At the r²SCAN level, AuCu3-type UAl$_3$ (+2.25% strain applied along the [001] axis) (remark: not the ground state; doubtful) shows an average electron speed at the Fermi level of 3.978 10⁵ m/s. At the HSE06 level, Be$_5$Zn [#216] shows a lowest optical-branch frequency at the BZ center (negative for an imaginary mode) of 244.8 cm-1. According to HSE06, stannite Cu$_2$MnSnSe$_4$ (under biaxial strain of -1% in the (001) plane) has an average volume per atom of 24.0 Å³ per atom. At the PBEsol level, HfIrPdIn [#216] shows a C$_{44}$ of 86.00 GPa, a direction-averaged Drude plasma frequency of 4.743 eV, a ⟨ρλ⟩ (orientational average) of 11.74 10⁻¹⁶ Ω m² and a Poisson's ratio ν$_H$ in the Hill approximation of 0.415. According to r²SCAN, FePd$_6$AlB [#75] has a ρ$_{calc}$ of 9.66 g/cm3, an energy relative to competing phases of 47 meV per atom, a crystal binding energy relative to isolated atoms of 4.72 eV atom⁻¹ and a DOS at E$_F$ of 0.35 per eV per atom. According to r2SCAN+rVV10, face-centered cubic Ag (100)/tetragonal Pb$_2$ZrTiO$_6$ (110) [perovskite (100)] (remark: this method failed a lab check: work of separation) has an ideal work of separation (W$_{sep}$) of 1.06 J/m². At the r²SCAN level, Mn4CoNi3Ge4 [Pm] shows a shear modulus of 54 GPa and a Young's modulus of elasticity of 141 GPa. At the r2SCAN+rVV10 level, In$_3$AsS$_3$ [#8] shows a stiffness matrix element C$_{46}$ of 3.6 GPa. According to rev-vdW-DF2, NbS$_2$ [#166] has an average volume per atom of 19.6 Å³ per atom. At the r²SCAN level, ZrTi$_2$Ni (110) [#63] (non-spin-polarized) shows a surface energy per unit area of 2.27 J/m². According to vdW-DF2, tetragonal zircon BiVO$_4$ [#141] has an E$_f$ of -2.25 eV atom⁻¹. According to r²SCAN, Zr3Ru3SiP2 [P-62m] has a bulk modulus B of 218 GPa. At the r²SCAN level, BaRh$_4$B [#191] shows an interband part of Im ε(ω) at a photon energy of 3 eV of 13 and an interband part of Im ε(ω) at a photon energy of 5 eV of 6.7. At the PBEsol level, Zr$_3$IrRhNiAl$_3$ [#174] shows a bulk modulus B of 162 GPa. At the MACE-MPA-0 (machine-learned potential) level, Hf$_5$Zr$_3$N$_8$ [#10] (under biaxial strain of -0.75% in the (001) plane) shows an average volume per atom of 11.8 Å³ per atom. According to r2SCAN+rVV10, HfVSeTe3 [Pm] has a bulk modulus B of 32 GPa.